First-principles data

[the study of adsorption in HSE06 (starting from r2SCAN's structures)] Y5Ge4(010) slab in Cmce: ΔE_O* (HSE06) = -3.66 eV